Calculated properties

tetragonal BeNi₄Co (P4/mmm) by OFR2 -> cell volume V 59.10 Å³, number of atoms in the cell 6
tetragonal HgK₂GeSe₄ (I4̄2m) by r2SCAN -> conventional cell volume (Z = 2) 448.4 Å³, volume per atom 28.03 Å³